First-principles data

We ran HSE on As2FeO8Sr (C2/m, No. 12) and found that its largest absolute integrated magnetization in any Fe atomic sphere is 3.34 μ_B.

We ran HSE on Br8Mn2NaRb3 (P-3m1, No. 164) and found that its largest absolute integrated magnetization in any Mn atomic sphere is 4.37 μ_B.

When B2Eu2MnO6 (C2/m, No. 12) is calculated with HSE, the largest absolute integrated magnetization in any Eu atomic sphere is 6.81 μ_B and the largest absolute integrated magnetization in any Mn atomic sphere is 4.26 μ_B.

We ran HSE on AgO6WZn2 (C2/m, No. 12) and found that its largest absolute integrated magnetization in any Ag atomic sphere is 0.49 μ_B and its largest absolute integrated magnetization in any O atomic sphere is 0.10 μ_B.

When FeO4Ta (Pbcn, No. 60) is calculated with HSE, the largest absolute integrated magnetization in any Fe atomic sphere is 4.07 μ_B. When FeO4Ta (P42/mnm) is measured, the ordered moment is 2.96 μB (for Fe, 77 K).

When TlVCl2F (P4/mmm) is calculated with HSE, the largest absolute integrated magnetization in any V atomic sphere is 2.22 μ_B.

When CsCo4Cl8 (P3) is calculated with HSE, the largest absolute integrated magnetization in any Co atomic sphere is 2.58 μ_B.

We ran HSE on Ba5Mn4O21Y8 (I4/m, No. 87) and found that its largest absolute integrated magnetization in any Mn atomic sphere is 3.98 μ_B.